formula	space group	method	remark	result
cubic rubidium cadmium fluoride	-	DFT (PBEsol)	-	cell volume V (Z = 1) 86.26 Å³
boron trichloride (BCl3)	P63/m	r²SCAN+D4	-	unit cell volume (8 atoms) 206.6 Å³
SrPbGeO4	P212121	HSE06 hybrid DFT	-	unit cell volume (Z = 4) 443.8 Å³
CoNi3Si4	Pm	PET-OMat-S (machine-learned potential)	-	unit cell volume (16 atoms) 192.4 Å³
PbUO4	R-3m	r2SCAN meta-GGA	-	unit-cell volume (hexagonal axes, Z = 3) 253.3 Å³
Ba4CuAgSc2O8	I4/mmm	r2SCAN meta-GGA	-	volume of the unit cell (Z = 2) 612.8 Å³
Pb3HgSe4	P1	PET-OMAD-S (machine-learned potential)	-	cell volume V (Z = 2) 445.5 Å³; volume per atom 27.84 Å³
cesium zirconium iodide (Cs2ZrI6)	Fm-3m	DFT (PBEsol)	-	unit cell volume (Z = 4) 1533 Å³; volume per atom 42.57 Å³
LaNiCuSi2	I-4m2	DFT (PBEsol)	-	unit cell volume 162.0 Å³; number of formula units Z 2
NaAgGaAlO4	I-4	MACE-MPA-0 (machine-learned potential)	-	cell volume (Z = 2) 215.0 Å³
CaMg2FeH8	P-3m1	r2SCAN meta-GGA	-	volume of the unit cell 104.8 Å³; number of formula units Z 1; volume per atom 8.730 Å³
Fe2WGa	Fm-3m	r2SCAN meta-GGA	-	conventional cell volume (Z = 4) 205.8 Å³
TiMnO4	P2/c	r²SCAN+rVV10	not the ground state	volume of the unit cell 115.0 Å³; number of atoms in the cell 12
corundum-type In2O3	R-3c	MACE-MPA-0 (machine-learned potential)	-	unit cell volume (hexagonal axes, Z = 6) 397.1 Å³
Ag5Au2	C2/m	DFT (PBEsol)	-	unit cell volume (Z = 2) 234.1 Å³
lanthanum vanadite (LaVO3)	Pnma	r2SCAN meta-GGA	-	cell volume V 240.6 Å³; number of formula units Z 4
In2Ga2PAs3	R3m	optB88-vdW	-	cell volume V (hexagonal axes) 632.2 Å³; number of atoms in the cell 24
Bi2MgS4	Cm	r²SCAN+rVV10	-	unit cell volume 351.3 Å³; number of formula units Z 2
ordered Ga0.2Al0.8As	R3m	GFN1-xTB (tight binding)	-	unit-cell volume (hexagonal axes, 30 atoms) 664.1 Å³; volume per atom 22.14 Å³
ordered Rb0.5K0.5AgPo	P-3m1	r²SCAN+rVV10	-	conventional cell volume 204.8 Å³; number of atoms in the cell 6
InAsS4	I-4	SCAN+rVV10	-	unit cell volume 302.0 Å³; number of atoms in the cell 12; volume per atom 25.17 Å³
LiLa2AuO2Se2	P-4m2	DFT-LDA	-	unit cell volume 144.9 Å³; number of atoms in the cell 8
tungsten (W)	-	GFN1-xTB (tight binding)	-	volume of the unit cell (2 atoms) 34.18 Å³; volume per atom 17.09 Å³
Nb2PtCu	I4/mmm	PET-OMat-S (machine-learned potential)	-	unit cell volume 127.0 Å³; number of atoms in the cell 8
In2GaSb2Bi	Imm2	DFT (PBEsol)	-	conventional cell volume 404.0 Å³; number of atoms in the cell 12
Nb5CN4	R-3m	DFT-LDA	-	unit-cell volume (hexagonal axes) 313.8 Å³; number of atoms in the cell 30
silver hydride (AgH)	P63mc	r2SCAN meta-GGA	-	unit cell volume 45.35 Å³; number of formula units Z 2
Bi2NbO5	P2	r²SCAN+rVV10	-	unit cell volume 1214 Å³; number of atoms in the cell 80; volume per atom 15.18 Å³
Na5SrCaP3	I-4m2	DFT (PBE)	-	volume of the unit cell (20 atoms) 519.8 Å³
TeI3	Cm	HSE06+D3	-	volume of the conventional unit cell 716.0 Å³; number of atoms in the cell 16; volume per atom 44.75 Å³
zero-dimensional perovskite tetracesium lead hexabromide	R-3c	PET-OMAD-S (machine-learned potential)	-	volume of the conventional unit cell (hexagonal axes, 66 atoms) 2738 Å³
Ir3PdNi4	Pmm2	DFT (PBEsol)	-	conventional cell volume 99.41 Å³; number of atoms in the cell 8; volume per atom 12.43 Å³